We ran BEEF-vdW on SiTi3 (No. 139) (lattice parameters set to Ti3Ge values) and found that its DOS near EF (about ±0.2 eV) is 0.993 states/eV per atom and its mean carrier speed at the Fermi energy is 2.425 10⁵ m/s. We ran r2SCAN+D3(BJ) on Ag2AlCuSn (No. 42) and found that its volume is 17.7 Å3/atom. We ran DFT-r2SCAN on AlGeNa (No. 129) and found that its σ_abs/V for a small spherical nanoparticle in water at λ = 400–700 nm is 3.0 μm²/μm³ and its σ_abs/V for a small spherical nanoparticle in water at λ = 700–1350 nm is 0.77 μm²/μm³. When C2Y3(0001) (No. 164) is calculated with vdW-DF3-opt2, the vacuum work function is 3.60 eV. When thorium nitride fluoride (No. 166) is calculated with GW (G0W0 from r2SCAN), the quasiparticle renormalization factor Z at the VBM is 0.78 and the quasiparticle weight at the conduction band minimum is 0.81. We ran DFT-r2SCAN on AsNiTa2 (No. 11) (under biaxial strain of +2% in the (100) plane) and found that its volume is 15.5 Å3/atom. We ran BEEF-vdW on NiSiTa(10-10) (No. 189) (5.3 Å thick film) and found that its vacuum work function is 4.19 eV. We ran DFT-r2SCAN on CoFeNpP2 (No. 119) and found that its principal EFG component Vzz at the P site is 1.68 ×10²¹ V/m² and its electric field gradient asymmetry η at the phosphorus nucleus is 0.78. We ran HSE06 + SOC on InAs0.1875P0.6875Sb0.125/AlP0.125Sb0.875 on InAs0.8125P0.1875(001) and found that its electron barrier from the first layer into the second layer is 0.984 eV, its hole barrier from the first layer into the second layer is -0.242 eV, its theoretical Eg(first layer) is 0.689 eV and its theoretical Eg(second layer) is 1.432 eV. When Ga3Ge2Sc3Zn (No. 189) is calculated with DFT-r2SCAN, the volume is 17.6 Å3/atom. We ran DFT-r2SCAN on AlZn5 (No. 123) and found that its real part of the dielectric function at 633 nm is -33 and its ε2 at 633 nm is 7.7. When BaCoIrP2 (I-4m2) is calculated with DFT-r2SCAN, the elastic constant C11 is 210 GPa, the elastic constant C12 is 76.6 GPa, the elastic constant C13 is 58.7 GPa, the elastic constant C33 is 140 GPa, the elastic constant C44 is 47.3 GPa and the elastic constant C66 is 96.0 GPa.